Calculated properties

ZnTe, antimony-on-tellurium substitution, at the defect's most favorable μ limit / r2SCAN+rVV10 with HSE06 band edges (remark: further charges may be stable) / formation energy at the VBM for charge state -1 1.30 eV
HoTaO4 (space group C2/c), tantalum vacancy, at the defect's most favorable μ limit / r2SCAN with HSE06 band edges / formation energy at the VBM for charge state +3 2.82 eV / formation energy at the VBM for charge state +2 2.81 eV / formation energy at the VBM for charge state 0 5.46 eV / formation energy at the VBM for charge state -1 7.50 eV / formation energy at the VBM for charge state -2 10.04 eV / formation energy at the VBM for charge state -5 17.74 eV
CdMoTeO6 (space group P-421m), interstitial H, in the growth that favours it most / r2SCAN+rVV10 with HSE06 band edges / formation energy at the VBM for charge state +1 -2.06 eV / formation energy at the VBM for charge state 0 1.00 eV / formation energy at the VBM for charge state -1 5.32 eV
Sn(SO3)2 (space group P21/c), copper interstitial, at the defect's most favorable μ limit / r2SCAN with HSE06 band edges / formation energy at the VBM for charge state +2 -2.10 eV / formation energy at the VBM for charge state +1 -1.04 eV / formation energy at the VBM for charge state -1 5.50 eV
GeSiO4 (space group P3121), interstitial oxygen, at the defect's most favorable μ limit / r2SCAN with HSE06 band edges / formation energy at the VBM for charge state +2 2.08 eV / formation energy at the VBM for charge state +1 1.70 eV / formation energy at the VBM for charge state 0 3.16 eV / formation energy at the VBM for charge state -1 6.75 eV / formation energy at the VBM for charge state -2 10.89 eV
RhGeTe3 (space group R-3), hydrogen interstitial, at the defect's most favorable μ limit / r2SCAN+rVV10 with HSE06 band edges / formation energy at the VBM for charge state +1 1.35 eV / formation energy at the VBM for charge state 0 1.69 eV / formation energy at the VBM for charge state -1 2.12 eV
α-GeS, germanium on the sulfur site, at the defect's most favorable μ limit / r2SCAN+rVV10 with HSE06 band edges (remark: further charges may be stable) / formation energy at the VBM for charge state +2 1.40 eV / formation energy at the VBM for charge state +1 1.70 eV / formation energy at the VBM for charge state 0 1.95 eV / formation energy at the VBM for charge state -1 2.68 eV / formation energy at the VBM for charge state -2 3.36 eV
Nb2Ir2GaSb (space group I-42d), gallium vacancy, at the defect's most favorable μ limit / r2SCAN with HSE06 band edges / formation energy at the VBM for charge state +2 2.81 eV / formation energy at the VBM for charge state +1 3.18 eV